Calculated properties

antimony telluride (Sb2Te3) in R-3c, #167 by PBEsol → cell volume V (hexagonal axes, 30 atoms) 1048 Å³
CsBaBr3 in I4/mcm, #140 by HSE06 → conventional cell volume (20 atoms) 936.2 Å³